## triclinic CuAgSe₄O₁₀ (P1̄)
LDA+U results
conventional cell volume: 199.4 Å³
number of atoms in the cell: 16

## orthorhombic B₂CO (Amm2)
r²SCAN results
volume of the unit cell: 58.00 Å³
number of atoms in the cell: 8

## monoclinic RhF₂ (P2₁/c)
r²SCAN results
unit cell volume (6 atoms): 78.78 Å³

## triclinic K₄NiP₂S₈ (P1̄)
HISS+SOC results
cell volume (15 atoms): 398.3 Å³